compound  space group  system  theory  cubic forces at classical thermal displacements percent of harmonic  four phonon percent of heat carrying phonons scattering  tunnelling percent of conductivity
BiFe(BO3)2  No. 148  at 600 K  r2SCAN+U  20  15  25